Simulation summary

Cu2InBi in Pmm2 by DFT (PBEsol) => conventional cell volume 77.81 Å³, number of atoms in the cell 4
xenotime terbium(III) phosphate by r2SCAN meta-GGA => conventional cell volume (Z = 4) 289.9 Å³, volume per atom 12.08 Å³
PtReSe4 in P2/m by optB88-vdW => conventional cell volume 131.4 Å³, number of atoms in the cell 6
Hg3I2Te2 in C2/c by r2SCAN+rVV10 => conventional cell volume (56 atoms) 1977 Å³
NiGe in Pmmn by DFT (PBE) => conventional cell volume (Z = 2) 53.66 Å³, volume per atom 13.42 Å³
GeS18Ta2V7 in P-3m1 by r2SCAN meta-GGA => conventional cell volume 576.0 Å³, number of formula units Z 1
ordered Mg0.5Cd0.25Hg0.25Se in I-4 by DFT (PBEsol) => conventional cell volume (16 atoms) 437.1 Å³
ordered Hf0.25Zr0.75Se2 in C222 by DFT-LDA => conventional cell volume (24 atoms) 586.0 Å³